DFT results

Q: What does r2SCAN give for Rh2Ca5Sb (I4/mcm, No. 140)?
A: The magnetic moment at the Sb site is 0.03 Bohr magnetons.

Q: What does r²SCAN+U+rVV10 give for Ni3BrCl7 (Cm, No. 8)?
A: The magnetic moment at the Br site is 0.06 Bohr magnetons.

Q: What does r2SCAN give for Ni10TaCa (Pmmm, No. 47)?
A: The magnetic moment at the Ca site is -0.04 Bohr magnetons and the magnetic moment at the Ta site is -0.11 Bohr magnetons.

Task: estimate the r²SCAN+rVV10 result for Pa3LiK4Se8 (R-3m, No. 166).
Answer: magnetic moment at the Pa site 1.12 Bohr magnetons